Formula  Space group  Functional  Remark  Result
HfZr3Se8  P-3m1  GFN1-xTB (tight binding)  doubtful: it relaxed to a cell whose proportions differ from the given one's by over 8%  unit cell volume 296.7 Å³; number of formula units Z 1
Fe6Ge2B  P-62m  DFT-r2SCAN  -  conventional cell volume (9 atoms) 102.4 Å³
Cu2Cd5InS8  P-42m  DFT-r2SCAN  -  volume of the conventional unit cell 371.2 Å³; number of atoms in the cell 16
CdZn2Se3  Cc  r²SCAN+D4  -  unit cell volume (Z = 4) 583.9 Å³
TaP2  P6/mmm  MS1  -  unit cell volume 43.35 Å³; number of formula units Z 1; volume per atom 14.45 Å³
Ir2Te3S  P63mc  r²SCAN+rVV10  -  unit cell volume 548.6 Å³; number of atoms in the cell 24; volume per atom 22.86 Å³
Li5RuO4  C2/m  DFT-HSE06  -  cell volume (20 atoms) 200.3 Å³
PbCd2SSe2  Imm2  BEEF-vdW  -  volume of the unit cell 392.1 Å³; number of formula units Z 2